First-principles data

U2O(PO4)2 (Cmce) was studied in HSE06 hybrid DFT, where its computed band gap equals 3.55 eV.
Within r²SCAN + spin-orbit coupling, Li2ZrCl6 (P-31c, #163) is found to have an energy separation of the spin-split valence bands of 0.00 meV, a spin-splitting parameter α of the valence band of 0.00 eV Å, a spin-orbit-induced spin splitting in the conduction band of 0.00 meV and a conduction band spin splitting parameter α_c of 0.00 eV Å.
The F_O–C_O pair in baddeleyite-type HfO2 was studied in PBE0 (remark: C_O–F_O(+7) has rearranged away from the named sites; C_O–F_O(+7) may not be converged; the host may rearrange around C_O(+6); C_O(+6) may not be converged), where its pairing energy (C_O[6+] + F_O[+] → (C_O–F_O)[7+], energy cost of separating the pair) equals -1.21 eV.
Within HSE06 hybrid DFT, LiLaCd2O4 (Cmcm, #63) is found to have a computed minimum direct band gap of 3.10 eV and a computed E_g (with SOC) of 3.08 eV.
Within r²SCAN + spin-orbit coupling, hole transport in Ca3(PO4)2 (R-3m, #166) is found to have a maximum PF/τ at room temperature of 20 ×10¹⁰ W/(m K² s), a maximum PF/τ at 600 K of 34 ×10¹⁰ W/(m K² s) and a maximum PF/τ at 900 K of 39 ×10¹⁰ W/(m K² s).
The (10-10) surface of Ag2InGaO4 (P-3m1) was studied in r2SCAN meta-GGA, where its VBM depth below vacuum equals 5.63 eV.
Ce2PuN2Te2 (C2/m) was studied in r2SCAN meta-GGA, where its 5p-projected electron count per Te site in the occupied bands equals 4.4 and its barycentre of the filled part of the Te 5p band referenced to the Fermi energy equals -2.89 eV.
Within r2SCAN meta-GGA, La2InO2 (I4/mmm) is found to have a lanthanum electric field gradient (V_zz) of 4.90 ×10²¹ V/m², an asymmetry parameter of the electric field gradient at La of 0.00, a La quadrupolar coupling magnitude of 24.4 MHz, a highest NQR transition frequency for La of 5.23 MHz, an indium electric field gradient (V_zz) of -0.45 ×10²¹ V/m² and an asymmetry parameter of the electric field gradient at In of 0.22.
Within r²SCAN + spin-orbit coupling, MoCr2Ir5 (Fmm2, #42) is found to have a Cr orbital magnetic moment (spin quantization axis along c) of 0.063 Bohr magnetons.
RbNaHfF6 (P-31c, #163) was studied in HSE06 hybrid DFT, where its computed minimum direct band gap equals 9.24 eV, its computed E_g (with SOC) equals 9.23 eV and its computed smallest same-k valence-to-conduction gap with SOC equals 9.23 eV.
Within r²SCAN+rVV10 with HSE06 band edges, SrNiF6(11-20) (R-3m) contacted by nickel arsenide (10-11) (P63/mmc) (remark: this method failed a lab check: a barrier's change between two metals on one substrate) is found to have an electron injection barrier of 0.55 eV and a hole injection barrier of 3.28 eV.
A thin film exposing the (100) face of Pd4Au4Ag (≈8-Å-thick layer with the outermost Au substituted by Ni, indices in the ordered crystal's lattice basis) was studied in DFT (PBEsol), where its net magnetic moment μ equals 0.30 Bohr magnetons per atom.